Computed values

r²SCAN predicts that MgTi$_{4}$N$_{2}$ (space group No. 63) has a bulk modulus K of 154 GPa. r²SCAN predicts that V2Cu (space group P21/m) has a bulk modulus K of 161 GPa. r²SCAN+U gives Al9CrO12(BO3)2 (space group P1) a bulk modulus K of 173 GPa. r²SCAN predicts that Ba$_{5}$Pd$_{2}$Sn (space group No. 140) has a bulk modulus K of 25 GPa. PET-MAD-S 1.6 (machine-learned potential) gives CaMg$_{2}$Ag$_{2}$ (space group No. 139) a bulk modulus K of 47 GPa. r²SCAN predicts that Hf$_{5}$Zr$_{2}$N$_{2}$ (space group No. 12) has a bulk modulus K of 142 GPa. r²SCAN predicts that Sc5ZrNi6 (space group Cmmm) has a bulk modulus K of 120 GPa. r²SCAN predicts that Cd4SSe2Te (space group Cmmm) has a bulk modulus K of 67 GPa. r²SCAN predicts that Y2Mn2Ge2C (space group C2/m) has a bulk modulus K of 95 GPa. r²SCAN+rVV10 predicts that TlCuTiS$_{3}$ (space group No. 63) has a bulk modulus K of 53 GPa. r²SCAN gives La$_{2}$Au$_{6}$Ge$_{3}$ (space group No. 189) a bulk modulus K of 94 GPa. r²SCAN+U predicts that BiCu$_{7}$O$_{12}$ (space group No. 204) has a bulk modulus K of 201 GPa.